[r2SCAN+U] Tl2InUI6 (space group R3): number of electrons in occupied 6d states per U atom = 1.8, number of electrons in occupied 5f states per U atom = 3.2, DOS-weighted average of E − E_VBM over occupied U 5f states = -0.21 eV, number of electrons in occupied 5p states per I atom = 5.3, DOS-weighted average of E − E_VBM over occupied I 5p states = -2.48 eV